Calculated properties

r²SCAN run on ordered Sc₀.₈In₀.₂N (R3̄m) finished: cell volume (hexagonal axes) = 348.9 Å³, number of atoms in the cell = 30
PET-OMat-S (machine-learned potential) run on InBN₂ (P4̄m2) finished: cell volume = 40.81 Å³, number of atoms in the cell = 4
r²SCAN run on HfAlC₂ (P4/mmm) finished: cell volume (4 atoms) = 45.53 Å³, volume per atom = 11.38 Å³
MEAM (force field) run on Fe₂CoNi (P4/mmm) finished: cell volume (Z = 1) = 46.23 Å³
GGA-PBEsol run on Ti₄Mn₆AlGe (P3̄m1) finished: cell volume = 153.2 Å³, number of formula units Z = 1
r²SCAN run on PtGe₄ (P3₁21) finished: cell volume (15 atoms) = 270.2 Å³
r²SCAN run on Pt3In7 (Im-3m) finished: cell volume (Z = 4) = 861.9 Å³
GGA-PBEsol run on RbScS2 (R3m) finished: cell volume (hexagonal axes, Z = 3) = 282.9 Å³
HSE run on MgCu₆In (P6̄m2) finished: cell volume (8 atoms) = 111.4 Å³, volume per atom = 13.92 Å³
GGA-PBEsol run on hexagonal BaBr₂ finished: cell volume (Z = 3) = 292.5 Å³
r²SCAN run on D019 Ti3Sn (P63/mmc) finished: cell volume (Z = 2) = 142.6 Å³
BEEF-vdW run on ordered In₀.₆₂₅Al₀.₃₇₅P₀.₅Sb₀.₅ (R3m) finished: cell volume (hexagonal axes) = 1407 Å³, number of atoms in the cell = 48
r²SCAN run on NiCuGa₄ (I4/mcm) finished: cell volume = 349.9 Å³, number of atoms in the cell = 24
r²SCAN+U run on Li₂CoSiO₄ (Pm) finished: cell volume (Z = 2) = 164.3 Å³
r²SCAN+rVV10 run on Lu2MgSe4 (Fd-3m) finished: cell volume (56 atoms) = 1484 Å³
rVV10 run on WTe₂ (P6̄m2) finished: cell volume = 246.3 Å³, number of formula units Z = 3
r²SCAN run on Hf₃ZrC₃P (Pmmm) finished: cell volume (8 atoms) = 111.5 Å³
GGA-PBE run on GeSi₃C₆ (Cm) finished: cell volume = 198.2 Å³, number of formula units Z = 2
GGA-PBEsol run on Ba₃GaO₄F (I4/mcm) finished: cell volume (36 atoms) = 596.8 Å³, volume per atom = 16.58 Å³
r²SCAN run on Cd₂SiS₄ (I4̄2m) finished: cell volume (14 atoms) = 346.8 Å³
r²SCAN+D4 run on AgBiSeS (Pmn2₁) finished: cell volume (8 atoms) = 189.9 Å³
r²SCAN run on Fe₂ZnC (R3m) finished: cell volume (hexagonal axes, Z = 3) = 125.8 Å³
HSEsol run on In₂PN (I4̄2d) finished: cell volume (16 atoms) = 310.7 Å³
r²SCAN run on Na₂CdPb (F4̄3m) finished: cell volume = 400.3 Å³, number of formula units Z = 4, volume per atom = 25.02 Å³